Task: estimate the PET-OMat-S (machine-learned potential) result for Mn4P [Pm-3m] (remark: not the ground state).
Answer: cell volume 84.98 Å³, number of atoms in the cell 5 and volume per atom 17.00 Å³

Q: What does DFT-r2SCAN give for RhO [P4_2/mmc, tetragonal]?
A: The cell volume is 45.32 Å³ and the number of formula units Z is 2.